Computed values

| crystal | symmetry | system | theory | remark | result |
|---|---|---|---|---|---|
| Ti2NiRuSb2 | I-42d | electrons | HSE06 with spin–orbit coupling | - | 300 K Seebeck coefficient when doped to 1e+18 carriers per cubic centimeter -535 μV K⁻¹; 300 K Seebeck coefficient when doped to 1e+19 carriers per cubic centimeter -339 μV K⁻¹; 300 K Seebeck coefficient when doped to 1e+20 carriers per cubic centimeter -158 μV K⁻¹; 300 K Seebeck coefficient when doped to 1e+21 carriers per cubic centimeter -47 μV K⁻¹ |
| InAlSeS2 | Cmc21 | valence-band holes | r²SCAN with spin–orbit coupling | - | 300 K Seebeck coefficient when doped to 1e+18 carriers per cubic centimeter 620 μV K⁻¹; 300 K Seebeck coefficient when doped to 1e+19 carriers per cubic centimeter 422 μV K⁻¹; 300 K Seebeck coefficient when doped to 1e+20 carriers per cubic centimeter 234 μV K⁻¹; 300 K Seebeck coefficient when doped to 1e+21 carriers per cubic centimeter 86 μV K⁻¹ |
| YCu4In | F-43m | n-type conduction | r²SCAN with spin–orbit coupling | The undoped crystal's own electrons and holes change the coefficient by 10 μV/K or more up to 10²⁰ per cm³ at 300 K, up to 10²⁰ at 600 K and up to 10²⁰ at 900 K, and the second set's often at heavier doping and lower temperature too. Those values, of which some even have their sign reversed, hang on the overlap, and on giving electrons and holes the same relaxation time. r2SCAN can close a real gap. HSE06 gives these bands no gap | 300 K Seebeck coefficient when doped to 1e+18 carriers per cubic centimeter 12 μV K⁻¹; 300 K Seebeck coefficient when doped to 1e+19 carriers per cubic centimeter 8 μV K⁻¹; 300 K Seebeck coefficient when doped to 1e+20 carriers per cubic centimeter -32 μV K⁻¹; 300 K Seebeck coefficient when doped to 1e+21 carriers per cubic centimeter -32 μV K⁻¹ |
| Ba2SrGa2As4 | C2/m | valence-band holes | HSE06 with spin–orbit coupling | - | 300 K Seebeck coefficient when doped to 1e+18 carriers per cubic centimeter 499 μV K⁻¹; 300 K Seebeck coefficient when doped to 1e+19 carriers per cubic centimeter 303 μV K⁻¹; 300 K Seebeck coefficient when doped to 1e+20 carriers per cubic centimeter 129 μV K⁻¹; 300 K Seebeck coefficient when doped to 1e+21 carriers per cubic centimeter 40 μV K⁻¹ |
| barium oxide chloride | P63mc | valence-band holes | HSE06 with spin–orbit coupling | The holes are so heavy that they may hop rather than move in bands, which the calculation assumes | 300 K Seebeck coefficient when doped to 1e+18 carriers per cubic centimeter 729 μV K⁻¹; 300 K Seebeck coefficient when doped to 1e+19 carriers per cubic centimeter 530 μV K⁻¹; 300 K Seebeck coefficient when doped to 1e+20 carriers per cubic centimeter 333 μV K⁻¹; 300 K Seebeck coefficient when doped to 1e+21 carriers per cubic centimeter 146 μV K⁻¹ |
| strontium scandate | Cmcm | n-type conduction | HSE06 with spin–orbit coupling | - | 300 K Seebeck coefficient when doped to 1e+18 carriers per cubic centimeter -464 μV K⁻¹; 300 K Seebeck coefficient when doped to 1e+19 carriers per cubic centimeter -269 μV K⁻¹; 300 K Seebeck coefficient when doped to 1e+20 carriers per cubic centimeter -103 μV K⁻¹; 300 K Seebeck coefficient when doped to 1e+21 carriers per cubic centimeter -27 μV K⁻¹ |
| Au7P10I | P-31m | electrons | HSE06 with spin–orbit coupling | - | 300 K Seebeck coefficient when doped to 1e+18 carriers per cubic centimeter -398 μV K⁻¹; 300 K Seebeck coefficient when doped to 1e+19 carriers per cubic centimeter -204 μV K⁻¹; 300 K Seebeck coefficient when doped to 1e+20 carriers per cubic centimeter -53 μV K⁻¹ |
| Ba2SeS | R-3m | valence-band holes | r²SCAN with spin–orbit coupling | - | 300 K Seebeck coefficient when doped to 1e+18 carriers per cubic centimeter 548 μV K⁻¹; 300 K Seebeck coefficient when doped to 1e+19 carriers per cubic centimeter 354 μV K⁻¹; 300 K Seebeck coefficient when doped to 1e+20 carriers per cubic centimeter 185 μV K⁻¹; 300 K Seebeck coefficient when doped to 1e+21 carriers per cubic centimeter 98 μV K⁻¹ |
| Mg3In2F8 | C2/m | n-type conduction | r²SCAN with spin–orbit coupling | - | 300 K Seebeck coefficient when doped to 1e+18 carriers per cubic centimeter -581 μV K⁻¹; 300 K Seebeck coefficient when doped to 1e+19 carriers per cubic centimeter -384 μV K⁻¹; 300 K Seebeck coefficient when doped to 1e+20 carriers per cubic centimeter -196 μV K⁻¹; 300 K Seebeck coefficient when doped to 1e+21 carriers per cubic centimeter -59 μV K⁻¹ |
| celestine (strontium sulphate) | Pnma | n-type conduction | r²SCAN with spin–orbit coupling | - | 300 K Seebeck coefficient when doped to 1e+18 carriers per cubic centimeter -402 μV K⁻¹; 300 K Seebeck coefficient when doped to 1e+19 carriers per cubic centimeter -211 μV K⁻¹; 300 K Seebeck coefficient when doped to 1e+20 carriers per cubic centimeter -67 μV K⁻¹ |
| CdAl4As4S | R3m | n-type conduction | HSE06 with spin–orbit coupling | - | 300 K Seebeck coefficient when doped to 1e+18 carriers per cubic centimeter -472 μV K⁻¹; 300 K Seebeck coefficient when doped to 1e+19 carriers per cubic centimeter -277 μV K⁻¹; 300 K Seebeck coefficient when doped to 1e+20 carriers per cubic centimeter -112 μV K⁻¹; 300 K Seebeck coefficient when doped to 1e+21 carriers per cubic centimeter -24 μV K⁻¹ |
| wolframite-type gallium orthotantalate | - | n-type conduction | HSE06 with spin–orbit coupling | - | 300 K Seebeck coefficient when doped to 1e+18 carriers per cubic centimeter -549 μV K⁻¹; 300 K Seebeck coefficient when doped to 1e+19 carriers per cubic centimeter -352 μV K⁻¹; 300 K Seebeck coefficient when doped to 1e+20 carriers per cubic centimeter -170 μV K⁻¹; 300 K Seebeck coefficient when doped to 1e+21 carriers per cubic centimeter -78 μV K⁻¹ |
| antimony dioxide | Pnna | n-type conduction | HSE06 with spin–orbit coupling | - | 300 K Seebeck coefficient when doped to 1e+18 carriers per cubic centimeter -523 μV K⁻¹; 300 K Seebeck coefficient when doped to 1e+19 carriers per cubic centimeter -326 μV K⁻¹; 300 K Seebeck coefficient when doped to 1e+20 carriers per cubic centimeter -142 μV K⁻¹; 300 K Seebeck coefficient when doped to 1e+21 carriers per cubic centimeter -32 μV K⁻¹ |
| barium hexafluoroantimonate | P-1 | n-type conduction | HSE06 with spin–orbit coupling | - | 300 K Seebeck coefficient when doped to 1e+18 carriers per cubic centimeter -458 μV K⁻¹; 300 K Seebeck coefficient when doped to 1e+19 carriers per cubic centimeter -263 μV K⁻¹; 300 K Seebeck coefficient when doped to 1e+20 carriers per cubic centimeter -99 μV K⁻¹ |
| Sr2SnSeS3 | Ama2 | n-type conduction | HSE06 with spin–orbit coupling | - | 300 K Seebeck coefficient when doped to 1e+18 carriers per cubic centimeter -377 μV K⁻¹; 300 K Seebeck coefficient when doped to 1e+19 carriers per cubic centimeter -190 μV K⁻¹; 300 K Seebeck coefficient when doped to 1e+20 carriers per cubic centimeter -63 μV K⁻¹; 300 K Seebeck coefficient when doped to 1e+21 carriers per cubic centimeter -41 μV K⁻¹ |
| ZrPdSi | Pnma | n-type conduction | HSE06 with spin–orbit coupling | - | 300 K Seebeck coefficient when doped to 1e+18 carriers per cubic centimeter -9 μV K⁻¹; 300 K Seebeck coefficient when doped to 1e+19 carriers per cubic centimeter -10 μV K⁻¹; 300 K Seebeck coefficient when doped to 1e+20 carriers per cubic centimeter -22 μV K⁻¹; 300 K Seebeck coefficient when doped to 1e+21 carriers per cubic centimeter -21 μV K⁻¹ |
| SiP2Se6 | R3 | n-type conduction | HSE06 with spin–orbit coupling | - | 300 K Seebeck coefficient when doped to 1e+18 carriers per cubic centimeter -320 μV K⁻¹; 300 K Seebeck coefficient when doped to 1e+19 carriers per cubic centimeter -142 μV K⁻¹; 300 K Seebeck coefficient when doped to 1e+20 carriers per cubic centimeter -40 μV K⁻¹; 300 K Seebeck coefficient when doped to 1e+21 carriers per cubic centimeter -68 μV K⁻¹ |
| magnesium tellurite molybdate | P21212 | n-type conduction | r²SCAN with spin–orbit coupling | - | 300 K Seebeck coefficient when doped to 1e+18 carriers per cubic centimeter -657 μV K⁻¹; 300 K Seebeck coefficient when doped to 1e+19 carriers per cubic centimeter -459 μV K⁻¹; 300 K Seebeck coefficient when doped to 1e+20 carriers per cubic centimeter -265 μV K⁻¹; 300 K Seebeck coefficient when doped to 1e+21 carriers per cubic centimeter -95 μV K⁻¹ |
| Sr5Ge2N6 | C2/c | valence-band holes | HSE06 with spin–orbit coupling | - | 300 K Seebeck coefficient when doped to 1e+18 carriers per cubic centimeter 596 μV K⁻¹; 300 K Seebeck coefficient when doped to 1e+19 carriers per cubic centimeter 398 μV K⁻¹; 300 K Seebeck coefficient when doped to 1e+20 carriers per cubic centimeter 205 μV K⁻¹ |
| Li3Ga(BO3)2 | P-1 | n-type conduction | HSE06 with spin–orbit coupling | - | 300 K Seebeck coefficient when doped to 1e+18 carriers per cubic centimeter -434 μV K⁻¹; 300 K Seebeck coefficient when doped to 1e+19 carriers per cubic centimeter -241 μV K⁻¹; 300 K Seebeck coefficient when doped to 1e+20 carriers per cubic centimeter -84 μV K⁻¹ |
| SrCa2SbN | P4/mmm | n-type conduction | r²SCAN with spin–orbit coupling | The undoped crystal's own electrons and holes change the coefficient by 10 μV/K or more up to 10¹⁸ per cm³ at 600 K and up to 10¹⁹ at 900 K, and the second set's often at heavier doping and lower temperature too. Those values hang on the gap, and on giving electrons and holes the same relaxation time. r2SCAN usually makes a gap too narrow. HSE06 gives these bands a gap of 0.87 eV | 300 K Seebeck coefficient when doped to 1e+18 carriers per cubic centimeter -401 μV K⁻¹; 300 K Seebeck coefficient when doped to 1e+19 carriers per cubic centimeter -212 μV K⁻¹; 300 K Seebeck coefficient when doped to 1e+20 carriers per cubic centimeter -71 μV K⁻¹ |
| Bi3Mg2Sb3O14 | R-3m | valence-band holes | r²SCAN with spin–orbit coupling | - | 300 K Seebeck coefficient when doped to 1e+18 carriers per cubic centimeter 732 μV K⁻¹; 300 K Seebeck coefficient when doped to 1e+19 carriers per cubic centimeter 534 μV K⁻¹; 300 K Seebeck coefficient when doped to 1e+20 carriers per cubic centimeter 336 μV K⁻¹; 300 K Seebeck coefficient when doped to 1e+21 carriers per cubic centimeter 141 μV K⁻¹ |
| tetragonal yttrium oxide fluoride | P4/nmm | valence-band holes | HSE06 with spin–orbit coupling | - | 300 K Seebeck coefficient when doped to 1e+18 carriers per cubic centimeter 768 μV K⁻¹; 300 K Seebeck coefficient when doped to 1e+19 carriers per cubic centimeter 570 μV K⁻¹; 300 K Seebeck coefficient when doped to 1e+20 carriers per cubic centimeter 372 μV K⁻¹; 300 K Seebeck coefficient when doped to 1e+21 carriers per cubic centimeter 181 μV K⁻¹ |
| Cu3PSe4 | Pmn21 | electrons | HSE06 with spin–orbit coupling | - | 300 K Seebeck coefficient when doped to 1e+18 carriers per cubic centimeter -389 μV K⁻¹; 300 K Seebeck coefficient when doped to 1e+19 carriers per cubic centimeter -226 μV K⁻¹; 300 K Seebeck coefficient when doped to 1e+20 carriers per cubic centimeter -106 μV K⁻¹; 300 K Seebeck coefficient when doped to 1e+21 carriers per cubic centimeter -46 μV K⁻¹ |